DFT results

Crystal	Space group	Functional	Remark	Result
orthorhombic Hf5CrMn6	No. 71	r²SCAN	doubtful	unit cell volume 416.0 Å³; number of formula units Z 2
cubic KVN2	No. 227	r²SCAN	-	unit cell volume (32 atoms) 554.9 Å³
Heusler LiAg2In	Fm-3m	GGA-PBE	-	unit cell volume 294.2 Å³; number of formula units Z 4
orthorhombic TiSi2O6	No. 21	CHGNet 0.3.0 (machine-learned potential)	-	unit cell volume (Z = 2) 289.1 Å³
Ba3Pd	Imm2	r2SCAN+rVV10	-	unit cell volume 379.8 Å³; number of atoms in the cell 8
orthorhombic CrB	-	GGA-PBEsol	-	unit cell volume 65.07 Å³; number of atoms in the cell 8
monoclinic GaHfNbO6	No. 7	HSE	-	unit cell volume (36 atoms) 397.8 Å³
rhombohedral Li4Pa3Se8	No. 166	r2SCAN+rVV10	-	unit cell volume (hexagonal axes) 1198 Å³; number of atoms in the cell 45